First-principles data

HSE06 run on Li4MgO3 (space group Imm2) finished: unit cell volume = 150.4 Å³, number of atoms in the cell = 16
rVV10 run on lead bromide (space group P-3m1) finished: cell volume V = 106.2 Å³, number of formula units Z = 1
PBEsol run on AlAuB4 (space group P6/mmm) finished: unit cell volume (6 atoms) = 56.10 Å³, volume per atom = 9.349 Å³
r2SCAN+rVV10 run on Na2PaPo3 (space group C2/m) finished: cell volume (24 atoms) = 828.5 Å³, volume per atom = 34.52 Å³
r2SCAN run on MoPd2 (space group Immm) finished: unit cell volume = 88.80 Å³, number of atoms in the cell = 6
PET-OMat-S (machine-learned potential) run on VWB2 (space group Amm2) finished: volume of the unit cell (Z = 2) = 78.31 Å³
r2SCAN+U run on Cs2CrF6 (space group Fm-3m) finished: conventional cell volume (36 atoms) = 718.9 Å³
r2SCAN+D3 run on CaPtO3 (space group Cmcm) finished: volume of the conventional unit cell (Z = 4) = 225.8 Å³
r2SCAN run on Y2MgGa2 (space group P4/mbm) finished: unit cell volume = 233.3 Å³, number of formula units Z = 2
LDA run on YGaO3 (space group R32) finished: cell volume V (hexagonal axes) = 351.2 Å³, number of formula units Z = 6, volume per atom = 11.71 Å³
rev-vdW-DF2 run on In2SeS (space group R3m) finished: unit-cell volume (hexagonal axes) = 338.8 Å³, number of atoms in the cell = 12
WC run on zirconium monosilicide (space group Fm-3m) finished: conventional cell volume (Z = 4) = 153.3 Å³, volume per atom = 19.16 Å³
EAM (force field) run on W4Ag (space group I4/mmm) finished: unit cell volume (Z = 2) = 163.9 Å³
PBEsol run on NbCoAl (space group Amm2) finished: volume of the conventional unit cell = 328.1 Å³, number of formula units Z = 8
SevenNet-0 (machine-learned potential) run on Ta2NbN3 (space group Cm) finished: unit-cell volume = 132.0 Å³, number of atoms in the cell = 12
LDA run on Pt4Al (space group I4/m) finished: cell volume = 146.1 Å³, number of atoms in the cell = 10
MACE-MPA-0 (machine-learned potential) run on MgCu2SiO4 (space group P-3m1) finished: volume of the conventional unit cell = 87.01 Å³, number of formula units Z = 1, volume per atom = 10.88 Å³
MACE-MPA-0 (machine-learned potential) run on WNb (space group P2_1/m) finished: cell volume = 68.14 Å³, number of atoms in the cell = 4
r2SCAN+U+rVV10 run on K2LiVCl6 (space group C2/m) finished: cell volume V (20 atoms) = 477.4 Å³
r2SCAN run on plutonium tetrafluoride (space group Fmm2) finished: volume of the unit cell (20 atoms) = 268.6 Å³, volume per atom = 13.43 Å³
r2SCAN run on CrB-type scandium monosilicide finished: unit-cell volume (Z = 4) = 145.1 Å³, volume per atom = 18.13 Å³
MACE-MPA-0 (machine-learned potential) run on Hf3SnO8 (space group P-4m2) finished: conventional cell volume (12 atoms) = 136.3 Å³
r2SCAN+U run on NaGaCr2O4 (space group R3m) finished: unit-cell volume (hexagonal axes) = 2657 Å³, number of formula units Z = 30
HSEsol run on Ta2Mn3Ni (space group P6_3/mmc) finished: unit cell volume (Z = 2) = 148.6 Å³